Simulation summary

YScS2 (yttrium scandium sulfide) (space group R-3m) | r2SCAN | total magnetic moment: 0.00 μB per formula unit
Y3TiN (yttrium titanium nitride) (space group Pm-3m) | r2SCAN (remark: doubtful: two programs disagree under PBEsol; another spin order may be lower) | total magnetic moment: 3.96 μB per formula unit
intermetallic Co2Pt (space group C2/m) | BLYP | total magnetic moment: 3.71 μB per formula unit
NaLiMnS2 (sodium lithium manganese sulfide) (space group P3m1) | r2SCAN | total magnetic moment: 0.00 μB per formula unit
VNb2Cr2N5 (vanadium niobium chromium nitride) (space group Imm2) | HSE12 (remark: another spin order may be lower) | total magnetic moment: 5.61 μB per formula unit
H1 I1 Mn1 (space group P63/mmc) | PBEsol (remark: another spin order may be lower) | total magnetic moment: 4.93 μB per formula unit
Sc2In4O9 (scandium indium oxide) (space group P-3c1) | r2SCAN+rVV10 | total magnetic moment: 0.00 μB per formula unit
FeO (iron oxide) (space group Cccm) | r2SCAN+U | total magnetic moment: 0.00 μB per formula unit
CrTiWN3 (chromium titanium tungsten nitride) (space group P-3m1) | LDA (remark: another spin order may be lower) | total magnetic moment: 1.80 μB per formula unit
Ca3 Ce1 Na1 O13 V3 (space group P-1) | r2SCAN+U | total magnetic moment: 0.00 μB per formula unit
TiOsFeAl (space group F-43m) | r2SCAN (remark: another spin order may be lower) | total magnetic moment: 0.95 μB per formula unit
Nb2MoO7 (niobium molybdenum oxide) (space group I-4m2) | r2SCAN (remark: the magnetic order is undecided) | total magnetic moment: 1.94 μB per formula unit
CoNiBr4 (space group C2/m) | rev-vdW-DF2 (remark: another spin order may be lower) | total magnetic moment: 4.86 μB per formula unit
I3 Nb1 O1 (space group C2) | rev-vdW-DF2 | total magnetic moment: 0.00 μB per formula unit
Cs2HfTiBr6 (space group P-3m1) | r2SCAN (remark: another spin order may be lower) | total magnetic moment: 2.05 μB per formula unit
ScNi3Si2 (scandium nickel silicide) (space group C2/m) | r2SCAN (remark: the magnetic order is undecided) | total magnetic moment: 0.23 μB per formula unit
Mn3Cr3O8 (manganese chromium oxide) (space group C2/m) | r2SCAN+U | total magnetic moment: 0.00 μB per formula unit
BiBr2F (space group Immm) | vdW-DF-cx | total magnetic moment: 0.00 μB per formula unit
RbOH·2H2O (space group P4mm) | r2SCAN | total magnetic moment: 0.00 μB per formula unit
Mg3Sb2 (magnesium antimonide) (space group P-4m2) | BEEF-vdW | total magnetic moment: 0.00 μB per formula unit
Fe3Se4 (iron selenide) (space group C2/m) | WC (remark: other calculations of this phase find no net moment) | total magnetic moment: 3.75 μB per formula unit
intermetallic RuCd2 (space group P4/mmm) | r2SCAN | total magnetic moment: 0.49 μB per formula unit
Cd2 O6 Rb2 Te1 (space group C2/m) | r2SCAN | total magnetic moment: 0.00 μB per formula unit
TiTaO4 (titanium tantalum oxide) (space group Cmm2) | PBEsol | total magnetic moment: 0.17 μB per formula unit
YScO3 (yttrium scandium oxide) (space group Ibca) | r2SCAN | total magnetic moment: 0.00 μB per formula unit
intermetallic Mn7Ru (space group Im-3m) | PBEsol+SOC (remark: another spin order may be lower) | total magnetic moment: 8.62 μB per formula unit
CsCaCl3 (cesium calcium chloride) (space group R-3m) | r2SCAN+rVV10 | total magnetic moment: 0.00 μB per formula unit
V4Fe4Ir5 (space group I4/m) | r2SCAN | total magnetic moment: 8.22 μB per formula unit
intermetallic KPtBi (space group P213) | r2SCAN | total magnetic moment: 0.00 μB per formula unit
L21 Ni2TiGa | AM05 | total magnetic moment: 0.00 μB per formula unit
SrRhPdO6 (strontium rhodium palladium oxide) (space group P312) | N12 (remark: other calculations of this phase find no net moment) | total magnetic moment: 2.92 μB per formula unit
La5Sb3 (lanthanum antimonide) (space group P63/mcm) | r2SCAN+rVV10 (remark: the magnetic order is undecided) | total magnetic moment: 1.67 μB per formula unit